crystal, symmetry, method, unscreened plasma energy of free electrons [eV], least unscreened plasma energy over polarisations [eV], lowest plasmon [eV], plasmonic quality −ε1/ε2 at 633 nm, sunlight absorbed by an opaque piece [%], daylight through a 10 nm film [%]
Y2PdAg, "P21/m, monoclinic", r2SCAN, 3.76, 3.08, 11.63, 0.44, 39, 38